Compound & Symmetry & System & Functional & Theoretical bandgap energy [eV] & lab value \\
\hline
ZnAu$_2$SiTe$_4$ & I$\bar{4}$, no. 82 & - & DFT-HSE06 & 0.62 & - \\
TiVRhGa & F$\bar{4}$3m, no. 216 & - & DFT-r2SCAN & 0.15 & - \\
TlPbI$_3$ (thallium lead iodide) & Cmcm, no. 63 & on the r2SCAN+rVV10 structure & r²SCANh & 2.94 & band gap 2.3 eV (indirect) \\
CuPdRh$_2$O$_6$ & Cmmm, no. 65 & - & r²SCAN+U & 0.00 & - \\
WRu2In & Fm-3m & - & DFT-HSE06 & 0.00 & - \\
Rb2CdGeCl6 & Fm-3m & - & DFT-HSE06 & 2.62 & - \\
CaCdSn & P-62m & - & DFT-HSE06 & 0.00 & - \\
Bi3O5 & P-1 & - & DFT-r2SCAN & 1.52 & - \\
Ag$_2$WS$_4$ (silver tungsten sulfide) & I$\bar{4}$2m, no. 121 & - & DFT-r2SCAN & 1.47 & - \\
ordered Mg$_{0.2}$Cd$_{0.8}$Se & I$\bar{4}$, no. 82 & - & DFT-HSE06 & 1.92 & - \\
TlPbCeBr$_6$ & P$\bar{3}$1c, no. 163 & - & DFT-HSE06 & 4.37 & - \\
MgHgZn2Se4 & I-42m & - & DFT-HSE06 & 1.98 & - \\
Pt$_2$Zn$_2$Ge & P$\bar{3}$m1, no. 164 & - & DFT-PBEsol & 0.00 & - \\
GeO (germanium monoxide) & P6$_3$mc, no. 186 & - & DFT-HSE06 & 2.10 & - \\
C$_4$H$_6$N$_2$Te$_2$Ge & Pmmn, no. 59 & at 1 GPa & rVV10 & 2.08 & - \\
NaSrAs & F$\bar{4}$3m, no. 216 & - & r²SCANh & 2.23 & - \\
monoclinic InVO4 & C2/m & - & DD-RSH-CAM with spin-orbit coupling & 6.28 & - \\
ZrCuGa & F$\bar{4}$3m, no. 216 & - & DFT-r2SCAN & 0.00 & - \\
PdAu$_8$Zn$_6$ & R$\bar{3}$, no. 148 & - & DFT (LDA) & 0.00 & - \\
wurtzite silicon carbide & - & - & DSH & 3.43 & band gap 3.2 eV (2H) \\
K$_2$Li$_2$ThO$_4$ & C2/m, no. 12 & - & M08-SO & 6.61 & - \\
TiW2O8 & P2/c & - & DFT-HSE06 & 3.72 & - \\
Sc$_5$Ni$_2$RhIn$_2$ & P4/mbm, no. 127 & - & DFT-r2SCAN & 0.00 & - \\
NaCa$_6$Ni$_3$O$_{12}$ & R32, no. 155 & - & DFT-r2SCAN & 0.69 & - \\